DFT results

Task: estimate the HSE06 hybrid DFT result for potassium yttrium diphosphate (KYP<sub>2</sub>O<sub>7</sub>) [#14].
Answer: theoretical direct band gap 6.99 eV and bandgap calculated with spin–orbit coupling (SOC) 6.91 eV

Q: What does HSE06 hybrid DFT give for KLi3PbO4 [P-1]?
A: The theoretical E<sub>gap</sub> is 3.00 eV.

Q: What does r2SCAN meta-GGA give for Ti<sub>5</sub>In [#189] ((0001) biaxial strain, ε = +1%)?
A: The atomic volume is 18.1 Å³ per atom.

Task: estimate the HSE06 hybrid DFT result for NaLuZn2F8 [I422].
Answer: theoretical E<sub>gap</sub> 6.96 eV

Task: estimate the r²SCAN+U result for iron orthotantalate (FeTaO<sub>4</sub>) [#12].
Answer: electron effective mass at 18° from [101] 7.2 m_0, m<sub>e</sub>*[010] 8.4 m_0 and electron effective mass at 17° from [10−1] 15 m_0

Q: What does r2SCAN meta-GGA give for Ag<sub>2</sub>HgGeS<sub>4</sub> [#33]?
A: The net magnetization is 0.00 μB per atom.

Task: estimate the r2SCAN meta-GGA result for Ta<sub>2</sub>NbW<sub>3</sub>Mo<sub>6</sub> [#71].
Answer: imaginary part of the dielectric constant due to interband transitions at 3 eV 24 and imaginary part of the dielectric constant due to interband transitions at 5 eV 21

Task: estimate the GGA-PBEsol result for Y<sub>3</sub>LuO<sub>8</sub> [#8].
Answer: bulk modulus K 159 GPa

Task: estimate the r2SCAN meta-GGA result for Zr<sub>3</sub>NiIr<sub>2</sub>GaAl<sub>2</sub> [#38].
Answer: modulus of elasticity in shear 68.2 GPa, elastic modulus 180 GPa, Poisson ratio 0.32, ρ<sub>calc</sub> 9.25 g/cm3, bulk modulus under hydrostatic loading 168 GPa and universal elastic anisotropy index 1.6

Q: What does HSE06 hybrid DFT give for CuNiIO6 [P42nm]?
A: The theoretical direct band gap is 1.13 eV.

Task: estimate the r²SCAN with HSE06 band edges result for Li on Cd's site in Ca9CdO10 [C2/m] (remark: further charges may be stable).
Answer: (0/1−) thermodynamic transition level above the valence band edge 0.91 eV and (0/1−) thermodynamic transition level below the conduction band edge 4.18 eV

Q: What does HSE06 hybrid DFT give for a Hf substitutional on vanadium in ZrVGe [#139] (on 1 of 10 sublattice sites)?
A: The electronic DOS in a window of about ±0.4 eV centered on the Fermi energy is 0.420 states/eV per atom.